DFT results

Tl₂HSI (P4mm) by PET-OMat-S (machine-learned potential) → cell volume V (Z = 1) 159.6 Å³
Pb6HgSe7 (I4/mmm) by optB88-vdW → cell volume V (28 atoms) 846.9 Å³
Pt₅Si₃ (Pbam) by r2SCAN → cell volume V 242.1 Å³, number of formula units Z 2
Mg₅Zn₃S₈ (R3m) by MACE-MPA-0 (machine-learned potential) → cell volume V (hexagonal axes) 839.7 Å³, number of formula units Z 3, volume per atom 17.49 Å³
Mn₂BeSi₃ (Amm2) by r2SCAN → cell volume V 126.2 Å³, number of formula units Z 2
Mn₄Ta₂O₉ (Cc) by r2SCAN → cell volume V 690.6 Å³, number of atoms in the cell 60
SrNb₃C₆ (R3m) by PBE → cell volume V (hexagonal axes, 30 atoms) 383.3 Å³
Ba₂Ru₃O₁₀ (C2/m) by r2SCAN → cell volume V 778.8 Å³, number of formula units Z 4, volume per atom 12.98 Å³
ordered Al₀.₅Ga₀.₅As (P4/mmm) by PET-OMat-S (machine-learned potential) → cell volume V 76.32 Å³, number of atoms in the cell 4, volume per atom 19.08 Å³
Cs₂PbSn (Pnn2) by r2SCAN+rVV10 → cell volume V 789.3 Å³, number of atoms in the cell 16
copper(II) oxide (C2/m) by r2SCAN → cell volume V (8 atoms) 79.18 Å³, volume per atom 9.898 Å³
Li8MgCo4Hg3 (P-42m) by PBE → cell volume V 242.7 Å³, number of atoms in the cell 16
RhGa2Al6 (P-62m) by MACE-MPA-0 (machine-learned potential) → cell volume V 146.9 Å³, number of formula units Z 1, volume per atom 16.32 Å³
Ba₈Ga₈O₁₉ (C2/m) by HSE06 → cell volume V 1042 Å³, number of atoms in the cell 70
TaNb₂VO₁₀ (Pm) by PET-MAD-S 1.6 (machine-learned potential) → cell volume V (Z = 1) 188.7 Å³
bismuth selenide bromide (P2₁/m) by vdW-DF3-opt2 → cell volume V (Z = 2) 189.8 Å³
BaLaCu2Zn2 (P-3m1) by r2SCAN → cell volume V (6 atoms) 143.6 Å³
ordered Co₂VSi₁.₅Ge₀.₅ (Amm2) by HSE06 (remark: doubtful: the cells may be in different spin or electronic states, so their differences needn't come from the stated change) → cell volume V (20 atoms) 257.8 Å³
Pt₂CuGa₂ (P3̄m1) by PET-OMat-S (machine-learned potential) → cell volume V 81.61 Å³, number of formula units Z 1, volume per atom 16.32 Å³
indium(II) sulfide (I4/mcm) by PBE → cell volume V 422.3 Å³, number of formula units Z 8
GST-124 (I4̄m2) by PBEsol → cell volume V 434.1 Å³, number of atoms in the cell 14, volume per atom 31.01 Å³
Mg3Hg4STe6 (R3m) by MACE-MPA-0 (machine-learned potential) → cell volume V (hexagonal axes, 42 atoms) 1449 Å³
Ni₂CuAl (Pmmm) by LDA → cell volume V (4 atoms) 43.15 Å³, volume per atom 10.79 Å³
LaMn₂O₆ (P3̄1m) by PBEsol → cell volume V 107.0 Å³, number of atoms in the cell 9